1. BiO2 (C2/c), electrons: HSE06+SOC Seebeck coefficient at 600 K (doping 1e+18 per cm³) -613 μV/K, Seebeck coefficient at 600 K (doping 1e+19 per cm³) -415 μV/K, Seebeck coefficient at 600 K (doping 1e+20 per cm³) -224 μV/K, Seebeck coefficient at 600 K (doping 1e+21 per cm³) -69 μV/K
2. rhombohedral LaWN3 (R3c), electron carriers: HSE06+SOC Seebeck coefficient at 600 K (doping 1e+18 per cm³) -694 μV/K, Seebeck coefficient at 600 K (doping 1e+19 per cm³) -496 μV/K, Seebeck coefficient at 600 K (doping 1e+20 per cm³) -299 μV/K, Seebeck coefficient at 600 K (doping 1e+21 per cm³) -120 μV/K